Crystal, Space group, Functional, Result
NbCrPt5, Cm, r2SCAN meta-GGA, unit-cell volume 214.5 Å³; number of atoms in the cell 14
zirconium vanadium molybdenum silicide ZrVMo₂Si₄, "Pmm2, no. 25", DFT (PBE), unit-cell volume (8 atoms) 123.3 Å³
niobium monohydride, "Cccm, no. 66", DFT-LDA, unit-cell volume 79.97 Å³; number of formula units Z 4
silver tin telluride Ag₃SnTe₃, "P2₁/c, no. 14", HSEsol, unit-cell volume (28 atoms) 835.2 Å³